| compound | space group | functional | remark | result |
|---|---|---|---|---|
| MnFeCo<sub>6</sub> | #123 | GGA-PBEsol | doubtful | cell volume V (8 atoms) 83.23 Å³ |
| BaSb2 | P21/m | PET-OMat-S (machine-learned potential) | - | volume of the conventional unit cell 218.4 Å³; number of atoms in the cell 6; volume per atom 36.41 Å³ |